{"compound": "Ta2ReAu3", "space_group": "P4/nmm", "method": "r²SCAN", "net magnetic moment [μB per atom]": 0.00}